Simulation summary

crystal  space group  system  functional  result
SnSi$_7$  Amm2  -  SCAN0  calculated direct band gap 1.641 eV
Hg$_4$PbSe$_2$Te$_3$  I$\bar{4}$m2  -  HISS  calculated direct band gap 0.719 eV; harmonic mean of the directional hole effective masses 0.177 mₑ
Zn$_4$CdTe$_5$  P3m1  (0001) in-plane biaxial strain of +2%  DFT-HSE06  calculated direct band gap 1.839 eV
Zn$_2$Mg$_3$O$_5$  I4/mmm  [001]–[100] shear strain: +1.8%  DFT (LDA)  calculated direct band gap 3.458 eV
Al4PBiSb2  I-42m  -  DD-r2SCANH  calculated direct band gap 1.297 eV
C3H5I5NNb  Pna21  -  HSE06+D3(BJ)  calculated direct band gap 1.660 eV; harmonic mean of the directional hole effective masses 3.236 mₑ
Hg2Zn2SeTe3  P3m1  -  DFT-HSE06  calculated direct band gap 0.348 eV
TlScK$_2$I$_6$  R3  -  DFT-PBEsol  calculated direct band gap 2.258 eV